{"formula": "monoclinic Sr2CoMoO6", "sg": "P21/c", "xc": "r²SCAN+U", "modulus of rigidity [GPa]": 64.0, "Young's modulus of elasticity [GPa]": 168, "Poisson coefficient": 0.31, "theoretical density [g/cm^3]": 5.71, "bulk modulus B [GPa]": 147, "universal anisotropy index (5G_V/GR + KV/KR − 6)": 0.23}
{"formula": "orthorhombic ThRu2B2", "sg": "Fddd", "xc": "r²SCAN", "modulus of rigidity [GPa]": 59.1, "Young's modulus of elasticity [GPa]": 162, "Poisson coefficient": 0.37, "theoretical density [g/cm^3]": 10.2, "bulk modulus B [GPa]": 202, "universal anisotropy index (5G_V/GR + KV/KR − 6)": 0.85}
{"formula": "cubic Zr3V3C", "sg": "Fd-3m", "xc": "PBEsol", "modulus of rigidity [GPa]": 49, "Young's modulus of elasticity [GPa]": 133}
{"formula": "tetragonal Zr5Cu4Al", "sg": "P4/mmm", "xc": "r²SCAN", "modulus of rigidity [GPa]": 36.9, "Young's modulus of elasticity [GPa]": 101, "Poisson coefficient": 0.36, "theoretical density [g/cm^3]": 6.91, "bulk modulus B [GPa]": 121, "universal anisotropy index (5G_V/GR + KV/KR − 6)": 0.61}
{"formula": "rhombohedral Tl8CaO5", "sg": "R-3m", "xc": "r²SCAN", "modulus of rigidity [GPa]": 12, "Young's modulus of elasticity [GPa]": 31}
{"formula": "KBa3Sr4Ir4Ta4O24", "sg": "P-43m", "xc": "r²SCAN", "modulus of rigidity [GPa]": 91, "Young's modulus of elasticity [GPa]": 237}
{"formula": "Mn5Co24", "sg": "I-43m", "xc": "r²SCAN", "modulus of rigidity [GPa]": 69.2, "Young's modulus of elasticity [GPa]": 185, "Poisson coefficient": 0.34, "theoretical density [g/cm^3]": 8.52, "bulk modulus B [GPa]": 192, "universal anisotropy index (5G_V/GR + KV/KR − 6)": 0.15}
{"formula": "monoclinic C5H7AgO2", "sg": "P21/c", "xc": "r²SCAN+rVV10", "modulus of rigidity [GPa]": 7.6, "Young's modulus of elasticity [GPa]": 20.3, "Poisson coefficient": 0.33, "theoretical density [g/cm^3]": 2.64, "bulk modulus B [GPa]": 19.2, "universal anisotropy index (5G_V/GR + KV/KR − 6)": 1.1}
{"formula": "LaNiIn5", "sg": "P4/mmm", "xc": "r²SCAN", "modulus of rigidity [GPa]": 30.9, "Young's modulus of elasticity [GPa]": 80.2, "Poisson coefficient": 0.30, "theoretical density [g/cm^3]": 7.72, "bulk modulus B [GPa]": 65.9, "universal anisotropy index (5G_V/GR + KV/KR − 6)": 0.48}
{"formula": "Ir2HfIn", "sg": "I4/mmm", "xc": "r²SCAN", "modulus of rigidity [GPa]": 106, "Young's modulus of elasticity [GPa]": 274, "Poisson coefficient": 0.29, "theoretical density [g/cm^3]": 16.7, "bulk modulus B [GPa]": 220, "universal anisotropy index (5G_V/GR + KV/KR − 6)": 0.25}
{"formula": "ScTiCu4Sn2", "sg": "P4/mmm", "xc": "r²SCAN", "modulus of rigidity [GPa]": 45.9, "Young's modulus of elasticity [GPa]": 122, "Poisson coefficient": 0.33, "theoretical density [g/cm^3]": 7.76, "bulk modulus B [GPa]": 117, "universal anisotropy index (5G_V/GR + KV/KR − 6)": 1.7}
{"formula": "tetragonal PrMn2Si2", "sg": "I4/mmm", "xc": "r²SCAN", "modulus of rigidity [GPa]": 68.9, "Young's modulus of elasticity [GPa]": 165, "Poisson coefficient": 0.20, "theoretical density [g/cm^3]": 5.65, "bulk modulus B [GPa]": 89.9, "universal anisotropy index (5G_V/GR + KV/KR − 6)": 0.08, "observed": "density = 5.94 g/cm³ (ThCr2Si2 type, powder, 293 K, from lattice constants, neutron diffraction)"}
{"formula": "monoclinic KCrO3Cl (Péligot's salt)", "sg": "P21/c", "xc": "r²SCAN", "modulus of rigidity [GPa]": 7.3, "Young's modulus of elasticity [GPa]": 19.1, "Poisson coefficient": 0.30, "theoretical density [g/cm^3]": 2.55, "bulk modulus B [GPa]": 14.9, "universal anisotropy index (5G_V/GR + KV/KR − 6)": 2.3, "observed": "density = 2.497 g/cm³ (312 K)"}
{"formula": "Sr5Si3F", "sg": "I4/mcm", "xc": "r²SCAN", "modulus of rigidity [GPa]": 26.8, "Young's modulus of elasticity [GPa]": 65.3, "Poisson coefficient": 0.22, "theoretical density [g/cm^3]": 3.51, "bulk modulus B [GPa]": 38.8, "universal anisotropy index (5G_V/GR + KV/KR − 6)": 0.17}
{"formula": "hexagonal Na3Ca3AlSb4", "sg": "P63mc", "xc": "r²SCAN+rVV10", "modulus of rigidity [GPa]": 18.0, "Young's modulus of elasticity [GPa]": 45.9, "Poisson coefficient": 0.27, "theoretical density [g/cm^3]": 3.58, "bulk modulus B [GPa]": 33.4, "universal anisotropy index (5G_V/GR + KV/KR − 6)": 0.05}
{"formula": "PdTe", "sg": "Fm-3m", "xc": "r²SCAN", "modulus of rigidity [GPa]": 26.0, "Young's modulus of elasticity [GPa]": 71.9, "Poisson coefficient": 0.38, "theoretical density [g/cm^3]": 9.00, "bulk modulus B [GPa]": 102, "universal anisotropy index (5G_V/GR + KV/KR − 6)": 8.1, "observed": "PdTe (kotulskite, nickeline type, P63/mmc): density = 9.18 g/cm³"}